In4SbN3 in P-43m by LDA -> conventional cell volume (Z = 1) 153.5 Å³
CaF2-type cobalt disilicide by PBEsol -> volume of the conventional unit cell 150.0 Å³, number of formula units Z 4
SnSe (stannous selenide) in P6_3/mmc by PBEsol -> unit cell volume (4 atoms) 106.6 Å³
Gd6BSb2 in P-62m by PBE -> unit-cell volume 241.4 Å³, number of formula units Z 1, volume per atom 26.82 Å³
TaNb2CN2 in P3m1 by PBE -> cell volume 66.55 Å³, number of formula units Z 1
InRh3Mg2 in Cmmm by MS0 -> conventional cell volume 182.3 Å³, number of atoms in the cell 12
LiRuO3 in Pmmm by HSE06 -> unit cell volume (Z = 1) 57.20 Å³, volume per atom 11.44 Å³
Hf7TaN4 in P3m1 by r2SCAN -> unit cell volume (12 atoms) 182.0 Å³
Nb2Ta3C5 in Cm by MACE-MPA-0 (machine-learned potential) -> conventional cell volume 234.4 Å³, number of formula units Z 2
Ga7P2N2Sb3 in R3m by SevenNet-l3i5 (machine-learned potential) -> volume of the conventional unit cell (hexagonal axes) 901.8 Å³, number of atoms in the cell 42
CuI (copper monoiodide) in Cmcm by r²SCAN+rVV10 -> unit cell volume (Z = 4) 218.3 Å³
AlRu4Ta3 in P4/mmm by PET-OMat-S (machine-learned potential) -> volume of the conventional unit cell (8 atoms) 123.2 Å³
Ga4N2AsSb in Pmm2 by r2SCAN -> unit cell volume (8 atoms) 144.8 Å³
BiLiO2 in P2_1/m by LDA -> volume of the conventional unit cell (8 atoms) 113.1 Å³, volume per atom 14.14 Å³
HgS (mercury(II) sulfide) in R3m by PBEsol -> volume of the unit cell (hexagonal axes) 766.1 Å³, number of atoms in the cell 30
Sn2Ge5C in R3m by HSE03 -> volume of the conventional unit cell (hexagonal axes) 524.8 Å³, number of atoms in the cell 24